First-principles data

Formula  Space group  Functional  Bare plasma frequency ωpl [eV]  Root-mean-square Fermi velocity [×10⁵ m/s]  Figure of merit ρ0λ [×10⁻¹⁶ Ω m²]  Minimum unscreened plasma frequency [eV]  ωp,max [eV]  Resistivity × MFP along the best axis [×10⁻¹⁶ Ω m²]
YHfAu6  Pmm2, No. 25  DFT-r2SCAN  4.22  6.09  18.2  3.95  4.72  14.9
ScTaRh2  P4/mmm  DFT-r2SCAN  5.50  4.80  8.46  5.00  6.39  7.05
La3InAl  Cmcm, No. 63  DFT-r2SCAN  2.38  3.40  31.7  1.45  2.86  22.5
CaTaB4  P6/mmm, No. 191  DFT-r2SCAN  4.57  5.20  13.3  3.38  5.07  11.3